Within HSE06 hybrid DFT, tetragonal AlGaGeLaMn2 (P4mm) (remark: doubtful: it relaxed to a cell whose proportions differ from the given one's by over 8%) is found to have an elastic constant C44 of -55.66 GPa and a largest spin moment on one atom of 4.345 μB.
tetragonal Co3Fe3Ni2Pt2 (P4mm) was studied in EAM (force field) (remark: doubtful: it relaxed to a cell whose proportions differ from the given one's by over 8%), where its elastic constant C44 equals 114.3 GPa, its Poisson's ratio (Hill average) equals 0.368, its longitudinal speed of sound in a polycrystal equals 4.772 km/s, its transverse speed of sound in a polycrystal equals 2.184 km/s and its elastic Debye temperature equals 323.3 K.
Ta3Cu2 (I4/mmm) was studied in EAM (force field), where its elastic constant C44 equals 66.96 GPa, its Poisson's ratio (Hill average) equals 0.349, its longitudinal speed of sound in a polycrystal equals 3.607 km/s, its transverse speed of sound in a polycrystal equals 1.739 km/s and its elastic Debye temperature equals 232.0 K.
Within PET-OMat-S (machine-learned potential), trigonal Hf3In2N4 (P-3m1) is found to have an elastic constant C44 of 31.22 GPa, a Poisson's ratio (Hill average) of 0.302, a longitudinal speed of sound in a polycrystal of 4.456 km/s, a transverse speed of sound in a polycrystal of 2.372 km/s and an elastic Debye temperature of 328.6 K.